DFT results

* BiTa7O19 (P-6c2): hybrid DFT (HSE06) calculated minimum direct band gap 4.52 eV, calculated band gap with SOC 4.06 eV
* KCe2Cl6 (C2/c): hybrid DFT (HSE06) calculated minimum direct band gap 1.26 eV
* La2SnCl2 (P-3m1): hybrid DFT (HSE06) calculated minimum direct band gap 1.06 eV, calculated band gap with SOC 0.58 eV, calculated Eg^dir (with SOC) 1.03 eV
* GaGeSe (R-3m): hybrid DFT (HSE06) calculated minimum direct band gap 1.03 eV, calculated band gap with SOC 0.98 eV
* Cs2NbF6 (Cmcm): hybrid DFT (HSE06) calculated minimum direct band gap 2.39 eV
* Fe2PaTiO6 (P1): r²SCAN+U calculated minimum direct band gap 1.01 eV, calculated band gap with SOC 0.94 eV
* lead titanate (R-3): HSE06+D3 calculated minimum direct band gap 3.54 eV, density ρ 6.83 g cm⁻³, signed distance to the hull of all other phases (positive above) 43 meV per atom; vs experiment: PbTiO3 (P4mm): density = 7.9 g/cm³ (single crystal)
* C26H32B2N2P2 (P-1): hybrid DFT (HSE06) calculated minimum direct band gap 4.92 eV, calculated band gap with SOC 4.89 eV
* Li9Al13Cr6O30 (P2/m): r²SCAN+U calculated minimum direct band gap 2.10 eV
* λ-lanthanum borate: hybrid DFT (HSE06) calculated minimum direct band gap 6.70 eV, density ρ 5.31 g cm⁻³, signed distance to the hull of all other phases (positive above) -62 meV per atom; vs experiment: LaBO3 (high-temperature monoclinic, P21/m): density = 5.12 g/cm³ (X-ray density)
* Sr2CuO2Br (R-3m): hybrid DFT (HSE06) calculated minimum direct band gap 4.23 eV, calculated band gap with SOC 4.17 eV
* Sc3InS6 (C2/c): hybrid DFT (HSE06) calculated minimum direct band gap 2.29 eV, calculated band gap with SOC 2.25 eV
* RbNa(BF4)2 (R-3m): DFT (r2SCAN) calculated minimum direct band gap 9.21 eV
* C16H10N4O5 (C2/c): hybrid DFT (HSE06) calculated minimum direct band gap 3.55 eV, calculated band gap with SOC 3.41 eV
* Rb2GeO2Se (C2/m): hybrid DFT (HSE06) calculated minimum direct band gap 3.71 eV, calculated band gap with SOC 3.68 eV
* YRuO4 (P21/c): hybrid DFT (HSE06) calculated minimum direct band gap 1.89 eV